Calculated properties

* Ni23Ge6Te4 [Amm2, No. 38]: r²SCAN+rVV10 magnetic moment 0.00 μB/formula unit
* Cu3GeS4 [P-43m, No. 215]: r²SCAN+rVV10 magnetic moment 0.00 μB/formula unit
* CsGaF4 [P4/mmm]: r2SCAN meta-GGA magnetic moment 0.00 μB/formula unit
* IrVO5 [C2/c, No. 15]: r²SCANh magnetic moment 0.00 μB/formula unit
* MgHf4MoN6 [C2/m, No. 12]: r2SCAN meta-GGA magnetic moment 0.00 μB/formula unit
* NiScSbO5 [P3c1, No. 158]: r²SCAN+U (remark: the magnetic order is undecided) magnetic moment 0.00 μB/formula unit
* Mn2OsC6As6 [P-31m]: DFT (PBEsol) (remark: another spin order may be lower) magnetic moment 9.91 μB/formula unit
* honeycomb lithium iridate: r²SCAN0 (remark: in its own antiferromagnetic order) magnetic moment 0.00 μB/formula unit
* Sr7W16AsO48 [P1, No. 1]: r²SCAN+U magnetic moment 17.00 μB/formula unit
* Ca3Ga2Si3O12 [Ia-3d, No. 230]: r²SCAN+rVV10 magnetic moment 0.00 μB/formula unit
* Sr4MnO5 [R-3m, No. 166]: r²SCAN+U (remark: the magnetic order is undecided) magnetic moment 5.0 μB/formula unit
* Tl2PuO4 [C2/m, No. 12]: r²SCAN+U magnetic moment 0.00 μB/formula unit